First-principles data

r²SCAN+rVV10 gives NaHgPaCl₆ (P-31c) a heat of formation of -1.85 eV atom⁻¹.
r²SCAN+rVV10 predicts that Cs₃TeSe (P-6) has a heat of formation of -1.24 eV atom⁻¹.
LDA predicts that In3BP2Sb2 (Pmm2) (remark: doubtful: it includes the strain energy of another functional's geometry) has a heat of formation of 0.16 eV atom⁻¹.
revPBE gives calcium gallate (Pna2₁) a heat of formation of -2.08 eV atom⁻¹.
r²SCAN gives In3Al2N2P3 (R3m) a heat of formation of -0.37 eV atom⁻¹.
r²SCAN gives BaPt₄Ga₄ (P4₂/nmc) a heat of formation of -0.77 eV atom⁻¹.
LDA predicts that LaCoH6 (R-3m) has a heat of formation of -0.59 eV atom⁻¹.
r²SCAN+rVV10 gives Cu₂PF (P6/mmm) a heat of formation of -0.65 eV atom⁻¹.